Simulation summary

Calculations on Al2Th2O5S2 (space group I4/mmm) with r²SCAN yield a cell volume (Z = 2) of 340.1 Å³.